* CaAgCoF6 (space group Cc): r2SCAN+U DOS effective mass m_d* of the conduction band 20 m₀, N_C (300 K) 2.3e+21 per cm³, energy offset of the next same-spin conduction band 0.20 eV, effective mass of holes 6.8 m₀, m_dh* 7.8 m₀, effective DOS N_v (T = 300 K) 5.5e+20 per cm³
* Nd3CuGeS7 (space group P63): DFT-r2SCAN DOS effective mass m_d* of the conduction band 1.2 m₀, N_C (300 K) 3.4e+19 per cm³, energy separation to the next conduction band 0.39 eV, effective mass of holes 1.5 m₀, m_dh* 2.6 m₀, effective DOS N_v (T = 300 K) 1.1e+20 per cm³
* ZnNi2O4 (space group I41/a, No. 88): r2SCAN+U DOS effective mass m_d* of the conduction band 1.8 m₀, N_C (300 K) 6e+19 per cm³, energy offset of the next same-spin conduction band 0.01 eV, spin splitting between the conduction band edges 1.53 eV, effective mass of holes 1.7 m₀, m_dh* 1.8 m₀
* Cs2LiAlCl6 (space group P-3m1, No. 164): r2SCAN+rVV10 DOS effective mass m_d* of the conduction band 0.66 m₀, N_C (300 K) 1.3e+19 per cm³, energy separation to the next conduction band 1.58 eV, effective mass of holes 2.6 m₀, m_dh* 2.3 m₀, effective DOS N_v (T = 300 K) 8.8e+19 per cm³
* Ba2H3Br (space group P-3m1, No. 164): DFT-r2SCAN DOS effective mass m_d* of the conduction band 1.3 m₀, N_C (300 K) 3.7e+19 per cm³, energy separation to the next conduction band 0.82 eV, effective mass of holes 0.49 m₀, m_dh* 1.0 m₀, effective DOS N_v (T = 300 K) 2.5e+19 per cm³
* Sr2Cu2TeSF2 (space group P4mm, No. 99): DFT-r2SCAN DOS effective mass m_d* of the conduction band 0.39 m₀, N_C (300 K) 6.1e+18 per cm³, energy separation to the next conduction band 0.41 eV, effective mass of holes 0.82 m₀, m_dh* 4.1 m₀, effective DOS N_v (T = 300 K) 2.1e+20 per cm³
* Hf2ON2 (space group P1, No. 1): DFT-r2SCAN DOS effective mass m_d* of the conduction band 0.72 m₀, N_C (300 K) 1.5e+19 per cm³, energy separation to the next conduction band 0.55 eV, effective mass of holes 1.7 m₀, m_dh* 3.2 m₀, effective DOS N_v (T = 300 K) 1.4e+20 per cm³
* RbHgMnBr5 (space group C2/c, No. 15): r2SCAN+U+rVV10 DOS effective mass m_d* of the conduction band 0.60 m₀, N_C (300 K) 1.2e+19 per cm³, energy offset of the next same-spin conduction band 0.33 eV, effective mass of holes 5.1 m₀, m_dh* 5.0 m₀, effective DOS N_v (T = 300 K) 2.8e+20 per cm³
* LiCaCrF6 (space group P-31c): r2SCAN+U DOS effective mass m_d* of the conduction band 20 m₀, N_C (300 K) 2.2e+21 per cm³, energy offset of the next same-spin conduction band 0.00 eV, spin splitting between the conduction band edges 0.81 eV, effective mass of holes 34 m₀, m_dh* 28 m₀
* C6H2BrF3 (space group Pc, No. 7): r2SCAN+rVV10 DOS effective mass m_d* of the conduction band 8.7 m₀, N_C (300 K) 6.4e+20 per cm³, energy separation to the next conduction band 0.00 eV, effective mass of holes 5.7 m₀, m_dh* 7.7 m₀, effective DOS N_v (T = 300 K) 5.3e+20 per cm³
* Na3NdTm2Te6 (space group C2/m, No. 12): r2SCAN+rVV10 DOS effective mass m_d* of the conduction band 1.3 m₀, N_C (300 K) 3.6e+19 per cm³, energy separation to the next conduction band 0.29 eV, effective mass of holes 0.53 m₀, m_dh* 1.0 m₀, effective DOS N_v (T = 300 K) 2.5e+19 per cm³
* BeNiGe2O6 (space group C2/c, No. 15): r2SCAN+U DOS effective mass m_d* of the conduction band 0.41 m₀, N_C (300 K) 6.5e+18 per cm³, energy offset of the next same-spin conduction band 0.35 eV, effective mass of holes 9.5 m₀, m_dh* 7.5 m₀, effective DOS N_v (T = 300 K) 5.2e+20 per cm³
* C3H5N5O (space group P21/c, No. 14): r2SCAN+rVV10 DOS effective mass m_d* of the conduction band 1.9 m₀, N_C (300 K) 6.4e+19 per cm³, energy separation to the next conduction band 0.07 eV, effective mass of holes 2.3 m₀, m_dh* 2.4 m₀, effective DOS N_v (T = 300 K) 9.2e+19 per cm³
* Rb5PtO2Se (space group P4/mmm, No. 123): r2SCAN+rVV10 DOS effective mass m_d* of the conduction band 14 m₀, N_C (300 K) 1.3e+21 per cm³, energy offset of the next same-spin conduction band 0.30 eV, effective mass of holes 6.3 m₀, m_dh* 7.2 m₀, effective DOS N_v (T = 300 K) 4.8e+20 per cm³
* Sr2GaSiP (space group P21/m, No. 11): r2SCAN+rVV10 DOS effective mass m_d* of the conduction band 1.6 m₀, N_C (300 K) 4.9e+19 per cm³, energy separation to the next conduction band 0.00 eV, effective mass of holes 0.26 m₀, m_dh* 0.46 m₀, effective DOS N_v (T = 300 K) 7.9e+18 per cm³
* LiAc2NbO6 (space group P21/c, No. 14): DFT-r2SCAN DOS effective mass m_d* of the conduction band 2.0 m₀, N_C (300 K) 7e+19 per cm³, energy separation to the next conduction band 0.17 eV, effective mass of holes 4.6 m₀, m_dh* 7.6 m₀, effective DOS N_v (T = 300 K) 5.3e+20 per cm³
* KMgNpTe3 (space group P21/m, No. 11): r2SCAN+rVV10 DOS effective mass m_d* of the conduction band 1.2 m₀, N_C (300 K) 3.2e+19 per cm³, energy offset of the next same-spin conduction band 0.07 eV, effective mass of holes 3.6 m₀, m_dh* 3.0 m₀, effective DOS N_v (T = 300 K) 1.3e+20 per cm³
* Zn2VO4 (space group Imma): r2SCAN+U DOS effective mass m_d* of the conduction band 9.8 m₀, N_C (300 K) 7.7e+20 per cm³, energy offset of the next same-spin conduction band 0.00 eV, effective mass of holes 5.5 m₀, m_dh* 11 m₀, effective DOS N_v (T = 300 K) 8.8e+20 per cm³
* Cs2PdI2Cl4 (space group I4/mmm, No. 139): r2SCAN+rVV10 DOS effective mass m_d* of the conduction band 0.68 m₀, N_C (300 K) 1.4e+19 per cm³, energy separation to the next conduction band 0.74 eV, effective mass of holes 1.4 m₀, m_dh* 4.8 m₀, effective DOS N_v (T = 300 K) 2.6e+20 per cm³
* BaAuNpO6 (space group C2): DFT-r2SCAN DOS effective mass m_d* of the conduction band 19 m₀, N_C (300 K) 2.1e+21 per cm³, energy separation to the next conduction band 0.42 eV, effective mass of holes 3.6 m₀, m_dh* 5.5 m₀, effective DOS N_v (T = 300 K) 3.3e+20 per cm³
* C10H6O4 (space group P21/c, No. 14): r2SCAN+rVV10 DOS effective mass m_d* of the conduction band 6.9 m₀, N_C (300 K) 4.5e+20 per cm³, energy separation to the next conduction band 0.00 eV, effective mass of holes 2.4 m₀, m_dh* 8.6 m₀, effective DOS N_v (T = 300 K) 6.3e+20 per cm³
* Tl2RaBr8 (space group C2/m, No. 12): r2SCAN+rVV10 DOS effective mass m_d* of the conduction band 0.45 m₀, N_C (300 K) 7.5e+18 per cm³, energy separation to the next conduction band 0.28 eV, effective mass of holes 1.5 m₀, m_dh* 3.5 m₀, effective DOS N_v (T = 300 K) 1.6e+20 per cm³
* CdTh(AsO4)2 (space group I-4m2): DFT-r2SCAN DOS effective mass m_d* of the conduction band 0.41 m₀, N_C (300 K) 6.6e+18 per cm³, energy separation to the next conduction band 2.06 eV, effective mass of holes 3.5 m₀, m_dh* 11 m₀, effective DOS N_v (T = 300 K) 8.9e+20 per cm³
* Cu2MnCl4 (space group Cmmm, No. 65): r2SCAN+U DOS effective mass m_d* of the conduction band 0.35 m₀, N_C (300 K) 5.2e+18 per cm³, energy offset of the next same-spin conduction band 0.32 eV, effective mass of holes 2.9 m₀, m_dh* 8.4 m₀, effective DOS N_v (T = 300 K) 6.2e+20 per cm³